Cs₂Tm₂US₆ (C2/m, #12); r²SCAN+rVV10; M_tot (excl. 4f) 0.00 μB per formula unit
SmCu2O4 (C2/c); r2SCAN; M_tot (excl. 4f) 0.00 μB per formula unit
Er7FeI12 (R-3); r²SCAN+rVV10; M_tot (excl. 4f) 1 μB per formula unit; magnetic polarization J with 4f moments omitted 0.017 T
Er2Mn3Si5 (P4/mnc); r2SCAN; M_tot (excl. 4f) 1.7 μB per formula unit; magnetic polarization J with 4f moments omitted 0.13 T; percentage spin polarisation at EF without 4f moments 12
Rb₃Ho₃US₈ (R3̄m, #166); r²SCAN+rVV10; M_tot (excl. 4f) 0.00 μB per formula unit
Pm₂NpN₄ (Pbam, #55); r2SCAN; M_tot (excl. 4f) 0.00 μB per formula unit